1. half-Heusler LuNiSb in F-43m: MS2 cell volume V (12 atoms) 233.9 Å³
2. Au2Pt7 in P-31m: MACE-MPA-0 (machine-learned potential) volume of the conventional unit cell (9 atoms) 145.2 Å³
3. SSe3Sn5Te in R3m: PET-OMat-S (machine-learned potential) unit cell volume (hexagonal axes) 850.0 Å³, number of atoms in the cell 30, volume per atom 28.33 Å³
4. Cd2SSe in P4/nmm: rVV10 unit-cell volume 180.7 Å³, number of formula units Z 2
5. AgAu3 in I4/mmm: PBEsol unit cell volume 135.1 Å³, number of atoms in the cell 8
6. CoRu2Si6 in Immm: PBEsol unit-cell volume (Z = 2) 248.0 Å³
7. O2PbSn in Pc: r²SCAN+rVV10 cell volume 154.0 Å³, number of atoms in the cell 8, volume per atom 19.25 Å³
8. Hf2IPSn2 in P4mm: PET-OMat-S (machine-learned potential) volume of the conventional unit cell (Z = 1) 135.7 Å³
9. Ga5N3O3 in Pmm2: SevenNet-l3i5 (machine-learned potential) conventional cell volume 141.4 Å³, number of formula units Z 1
10. A15 trivanadium silicide in Pm-3n: rMS-RPBEl conventional cell volume 103.4 Å³, number of formula units Z 2
11. AsIn3Te4Zn in P1: PET-OMAD-S (machine-learned potential) unit cell volume 284.8 Å³, number of formula units Z 1
12. Ga2Hf6Ni in P-62m: PBEsol volume of the conventional unit cell (Z = 1) 168.1 Å³
13. CaF2O2Ti in R3m: PBEsol unit cell volume (hexagonal axes) 199.7 Å³, number of formula units Z 3
14. Cu2SnSb in R-3m: BEEF-vdW volume of the unit cell (hexagonal axes) 249.0 Å³, number of formula units Z 3
15. CoCu in P-6m2: EAM (force field) unit cell volume 22.98 Å³, number of atoms in the cell 2, volume per atom 11.49 Å³
16. cesium monoxide (Cs2O) in Fm-3m: PET-MAD-S 1.6+D3(BJ) (machine-learned potential) unit-cell volume (Z = 4) 367.8 Å³
17. AlN2Sc in P4/mmm: PBE unit cell volume (4 atoms) 40.73 Å³
18. α-manganese monosulfide: r²SCAN0 volume of the unit cell (8 atoms) 142.1 Å³
19. HfO6Pb2Ti in P4mm: PBEsol unit-cell volume 132.6 Å³, number of formula units Z 1
20. GaNi2Pt in P4/mmm: TM volume of the conventional unit cell (Z = 1) 49.37 Å³
21. C2Sb2Ti3V in P3m1: r2SCAN unit cell volume 116.3 Å³, number of formula units Z 1
22. Cd2S3Zn in C2: Stillinger-Weber (force field) volume of the conventional unit cell 553.9 Å³, number of atoms in the cell 24, volume per atom 23.08 Å³
23. AuGa3O6 in P2/m: r²SCAN+rVV10 volume of the unit cell (Z = 1) 118.8 Å³
24. AlBNP in Cm: PET-MAD-S 1.6 (machine-learned potential) unit cell volume 189.9 Å³, number of formula units Z 4
25. FeMo3Rh6 in P21/m: r2SCAN unit cell volume 280.2 Å³, number of atoms in the cell 20
26. GaIn2N6Sc3 in C2/m: LDA unit cell volume (Z = 2) 267.6 Å³, volume per atom 11.15 Å³
27. Ni7RhV8 in Imm2: PBEsol cell volume V 378.0 Å³, number of formula units Z 2
28. Mg2Pd3Sb in P-3m1: r²SCAN+D3(BJ)-ATM unit-cell volume 98.15 Å³, number of atoms in the cell 6
29. AgAlCuTi in P4mm: PBEsol unit cell volume (4 atoms) 59.13 Å³
30. GaAlSb2 in C2/m: PBEsol unit cell volume 467.6 Å³, number of formula units Z 4, volume per atom 29.23 Å³
31. Mn7NiSn in P3m1: r2SCAN unit cell volume 134.0 Å³, number of atoms in the cell 9
32. Ba2PI in R-3m: HSE06 unit-cell volume (hexagonal axes, Z = 3) 488.2 Å³